Computed values

- BaNi(SeO4)2 (space group R-3), 600 K: r2SCAN+U 50% thermal conductivity accumulation frequency at 100 nm grain size 61 cm⁻¹, 90% thermal conductivity accumulation frequency at 100 nm grain size 188 cm⁻¹
- Bi2In4S9 (space group P2_1/m), 300 K: r2SCAN+rVV10 50% thermal conductivity accumulation frequency at 100 nm grain size 47 cm⁻¹, 90% thermal conductivity accumulation frequency at 100 nm grain size 157 cm⁻¹
- scheelite-type europium(II) molybdate, 600 K: r2SCAN meta-GGA 50% thermal conductivity accumulation frequency at 100 nm grain size 64 cm⁻¹, 90% thermal conductivity accumulation frequency at 100 nm grain size 290 cm⁻¹
- Ba2GaSnP (space group P21/m), at 600 K: r2SCAN+rVV10 50% thermal conductivity accumulation frequency at 100 nm grain size 44 cm⁻¹, 90% thermal conductivity accumulation frequency at 100 nm grain size 82 cm⁻¹
- hexagonal lanthanum oxysulfide, 600 K: r2SCAN meta-GGA 50% thermal conductivity accumulation frequency at 100 nm grain size 76 cm⁻¹, 90% thermal conductivity accumulation frequency at 100 nm grain size 153 cm⁻¹
- α-uranyl hydroxide, 300 K: r2SCAN+rVV10 50% thermal conductivity accumulation frequency at 100 nm grain size 60 cm⁻¹, 90% thermal conductivity accumulation frequency at 100 nm grain size 210 cm⁻¹
- ZnMn2GeO6 (space group R3), 300 K: r2SCAN+U 50% thermal conductivity accumulation frequency at 100 nm grain size 84 cm⁻¹, 90% thermal conductivity accumulation frequency at 100 nm grain size 225 cm⁻¹
- CoIn2SnO6 (space group R3), 300 K: r2SCAN+U 50% thermal conductivity accumulation frequency at 100 nm grain size 81 cm⁻¹, 90% thermal conductivity accumulation frequency at 100 nm grain size 193 cm⁻¹
- Na3Mg2P5O16 (space group P2/c), at 600 K: r2SCAN meta-GGA 50% thermal conductivity accumulation frequency at 100 nm grain size 72 cm⁻¹, 90% thermal conductivity accumulation frequency at 100 nm grain size 548 cm⁻¹
- CsNiPdF5 (space group Imma), 300 K: r2SCAN+U 50% thermal conductivity accumulation frequency at 100 nm grain size 117 cm⁻¹, 90% thermal conductivity accumulation frequency at 100 nm grain size 339 cm⁻¹
- Zn2Ge3O8 (space group C2/m), 300 K: r2SCAN meta-GGA 50% thermal conductivity accumulation frequency at 100 nm grain size 87 cm⁻¹, 90% thermal conductivity accumulation frequency at 100 nm grain size 293 cm⁻¹
- Ag6GeO4(SO4) (space group I41/amd), at 300 K: r2SCAN meta-GGA 50% thermal conductivity accumulation frequency at 100 nm grain size 40 cm⁻¹